First-principles data

When yttrium zinc platinum oxide (Y2ZnPtO6) in P21/c is calculated with r²SCAN shifted to the HSE06 gap, the refractive index at 589 nm (at 46° from c) is 2.27, the refractive index at 589 nm (at 11° from a) is 2.30 and the refractive index at 589 nm (along b) is 2.34.

When strontium manganese fluoride (SrMnF6) in P-31c is calculated with r²SCAN+U shifted to the HSE06 gap, the refractive index at 589 nm (across c) is 1.57 and the refractive index at 589 nm (along c) is 1.58.